{"compound": "orthorhombic HfGeS4", "space_group": "Cmc21, no. 36", "system": "at 600 K", "method": "r2SCAN+rVV10", "lattice thermal conductivity (a) [W/(m K)]": 11, "lattice thermal conductivity (b) [W/(m K)]": 0.82, "lattice thermal conductivity (c) [W/(m K)]": 2.5}
{"compound": "ZrFeRhAl", "space_group": "F-43m", "system": "at 300 K", "method": "r²SCAN", "lattice thermal conductivity [W/(m K)]": 19, "isotopically pure lattice thermal conductivity [W/(m K)]": 19, "lattice thermal conductivity in 100 nm grains [W/(m K)]": 11, "lattice thermal diffusivity [mm²/s]": 7.3, "isochoric heat capacity [MJ/(m³ K)]": 2.56, "heat capacity weighted anharmonic linewidth percent of frequency": 0.43}